DFT results

Compound	Space group	System	Functional	Result	expt.
ScGaP2S6	No. 146	-	r2SCAN+rVV10	formation energy from the elements -0.7 eV/atom	-
Mg2SnBr6	C2/m	sheet, 2 layers	PET-OMat-S+D3(BJ) (machine-learned potential)	cleavage energy E_cl 0.2 J/m²	-
Sc2Tc	No. 139	-	r2SCAN	atomic volume 20 Å^3/atom	-
zinc-blende ZnS	F-43m	-1.5% biaxial strain in the (001) plane	LDA	conduction-band effective mass 0.17 m_0	unstrained ZnS (zincblende, F-43m): electron mass = 0.3 m_e (298 K)